Computed values

- ordered Mg0.4Zn0.2Cd0.4S0.4Te0.6 (Cm, monoclinic): DFT-PBEsol bulk modulus 46 GPa
- a-ZTO (Zn:Sn = 61:39): r2SCAN+rVV10 (remark: a learned potential made the glass) mean Born charge (O) -2.07 e, mean Born charge (Sn) 3.97 e, mean Born charge (Zn) 2.17 e
- SrV2O9P2 (Pnma, orthorhombic): r2SCAN+U and HSE06 highest polar longitudinal frequency 1250 cm-1
- ordered Hf2In2.5Al0.5 (P4/m, tetragonal): r2SCAN+rVV10 formation energy -0.29 eV/atom
- In3MgSc2 (Cmmm, orthorhombic): DFT-r2SCAN colour CIELAB (L*) 80, colour CIELAB (a*) -2, colour CIELAB (b*) 2, colour CIELAB (C*) 3
- ordered CuGaTe1.5S0.5 (C2, monoclinic), N incorporated on the S sublattice (N_S), at the chemical potential limit most favorable to the defect: r2SCAN+rVV10 with HSE06 band edges formation energy with Fermi level in mid gap 1.44 eV
- Bi2AcCs3Se6 (C2/m, monoclinic): DFT-HSE06 calculated band gap 2.66 eV
- Y4CON2(101) surface (I4/mmm, tetragonal), outermost layer YN, subsurface YC: DFT-r2SCAN work function 2.99 eV